Calculated properties

Within r2SCAN, a neutral nitrogen interstitial defect in Zr3Co2Zn [#123] (24-atom supercell, referenced to the pure elements) is found to have a formation energy of -3.1 eV. A neutral vacancy on the iron sublattice in MnFeRh2 [#225] (Fe-rich conditions) was studied in r2SCAN, where its formation energy equals 3.1 eV.